Calculated properties

When double perovskite Ba2MnWO6 (Fm-3m) is calculated with r2SCAN, Reuss's bound at 300 K, the r2SCAN-calculated K$_{Reuss}$ at 300 K is 129.6 GPa. When Ti$_5$B$_6$ (Cmmm, No. 65) is calculated with r2SCAN, Reuss's bound at 300 K, the r2SCAN-calculated K$_{Reuss}$ at 300 K is 216.1 GPa.